compound; symmetry; case; method; remark; result
RuHg₃O₂F₆; P3̄m1; -; r²SCAN+rVV10 shifted to the HSE06 gap; -; "calculated optical absorption onset relative to Eg 0.00 eV; direct-transition absorption onset at α = 10 × 10⁴ cm⁻¹ 3.98 eV; α_dir(589 nm) 0.00 per μm; theoretical maximum power conversion efficiency of a 0.5 μm thick solar cell from direct absorption 2.6 %"
film of ZnSiO₃(110) on HfGeO₄(001); -; -; r²SCAN+rVV10; -; "work of separation W_sep 1.04 J/m²; minimum distance across the interface d_min 1.93 Å; potential step due to the interface dipole 0.114 eV"
NiMg₂F₆; P4₂/mnm; -; r²SCAN+U; -; "vibrational free energy at 50 K 58 meV per atom; vibrational free energy at 100 K 57 meV per atom; vibrational free energy at 200 K 49 meV per atom; vibrational free energy at 298 K 33 meV per atom; vibrational free energy at 600 K -56 meV per atom; vibrational free energy at 1000 K -229 meV per atom"
IrSnCaO₆; P3̄1c; 600 K; r²SCAN; -; "κL along a 4.4 W/m-K; κ_lat (b axis) 4.4 W/m-K; κL along c 1.9 W/m-K"
Pd₃TeSSe₄; P3m1; (0001)-plane biaxial strain: +1%; LDA; -; electronic density of states near the Fermi level (within about 0.2 eV) 0.444 states/eV per atom
Zn₂Ag₂Sr₃; C2/m; -; r²SCAN; -; elastic stiffness C46 0.1 GPa
Sn₃In₃Ca₂; Pmmm; -; r²SCAN; -; calculated fundamental gap including spin–orbit effects 0.00 eV
C₁₀H₁₈O₇; P2₁; -; r²SCAN+rVV10; -; "hole effective mass along b 14 m_e; mh* (∥ a) 36 m_e"
YYbCl₆; C2; -; r²SCAN+rVV10; -; "hole effective density of states (Nv) at room temperature 9.7e+20 cm^-3; energy separation to the next valence band of the same spin 0.00 eV"
PtSn₂HfSe₈; P3m1; Ga_Sn defect (site 1 of 2), substituted fraction x = 1/6; LDA; doubtful: it includes the strain energy of another functional's geometry; substitution energy 0.2 eV
MgTlSbBr₆; P312; -; HSE06; -; "lattice parameter a 7.101 Å; lattice parameter c 7.429 Å; theoretical density 4.248 g/cm3; mean nearest-neighbour distance 2.778 Å"
monoclinic zinc tungstate; -; V_W defect; r²SCAN with HSE06 band edges; further charges may be stable; "unpaired electron number in the q = -1 state 1; unpaired electron number in the q = -2 state 2; unpaired electron number in the q = -3 state 1; unpaired electron number in the q = -6 state 0.00"